crystal & symmetry & theory & total magnetic moment [μB/formula unit] \\
\hline
PaRu$_{3}$B & Pm$\bar{3}$m & r2SCAN meta-GGA & 0.00 \\